1. trigonal Gd2SiBr2 in P-3m1: r2SCAN+rVV10 occupied Br 4p band center relative to the valence band maximum -4.23 eV
2. Cs2NaBiCl6 in Fm-3m: r2SCAN+rVV10 occupied Cl 3p band center relative to the valence band maximum -1.53 eV
3. triclinic AuTlI2Br6 in P-1: r2SCAN+rVV10 occupied I 5p band center relative to the valence band maximum -1.78 eV, 4p orbital population per Br atom (occupied states) 5.2, occupied Br 4p band center relative to the valence band maximum -2.09 eV
4. NaAgThBr6 in P42nm: r2SCAN+rVV10 occupied Br 4p band center relative to the valence band maximum -1.86 eV